DFT results

At the DFT (r2SCAN) level, SrCa2Cd2As2Se2 (space group R-3m) shows a cell volume V (hexagonal axes, Z = 3) of 706.0 Å³.
At the DFT (r2SCAN) level, trigonal ScMgB (space group P-3m1) shows a cell volume (Z = 4) of 200.3 Å³.
According to r²SCAN+rVV10, GaSn2Br5 (space group Pbcn) has a volume of the conventional unit cell of 953.9 Å³, a number of formula units Z of 4 and a volume per atom of 29.81 Å³.
At the DFT (r2SCAN) level, V4C2N (space group C2) shows a unit cell volume of 412.0 Å³, a number of formula units Z of 6 and a volume per atom of 9.810 Å³.